Calculated properties

Task: estimate the r²SCAN+D3(BJ) result for a 2D sheet of MgB2F8 (C2/m, monoclinic) (2-layer slab) (remark: doubtful).
Answer: average interlayer distance d 5.627 angstrom